Calculations on Ca2LiNaCl6 (#146) with DFT (r2SCAN) yield a total magnetic moment of 0.00 μB per formula unit. Calculations on Ir2FeMo (#47) with DFT-LDA (remark: not the ground state) yield a magnetic moment per formula unit of 2.26 μB. With DFT (r2SCAN), we obtain for Rh3Fe5 (#229) a magnetic moment of 18.45 μB per formula unit. Calculations on InTi6Si (#187) with DFT (r2SCAN) yield a total spin moment of 0.00 μB/formula unit. Calculations on AlNiKF6 (#74) with r2SCAN+U yield a magnetic moment of 0.00 μB per formula unit. Calculations on InBa4Si (#2) with DFT (r2SCAN) yield a net moment per formula unit of 0.01 μB. With DFT (r2SCAN), we obtain for NaCa2Si3O9H (#2) a magnetic moment of 0.00 μB per formula unit. Calculations on GaPtTa (#216) with DFT (PBE) yield a net moment per formula unit of 0.00 μB. Calculations on Y6PoO12 (#148) with r2SCAN+rVV10 yield a total magnetic moment of 0.00 μB per formula unit. With rev-vdW-DF2, we obtain for LiSrN (P42/mmc) a total magnetic moment per formula unit of 0.00 μB. Calculations on 2H-TaTe2 with optB86b-vdW yield a net moment per formula unit of 0.00 μB. With PBE+U, we obtain for GdFe4P12 (Im-3) a magnetic moment of 6.68 μB/formula unit.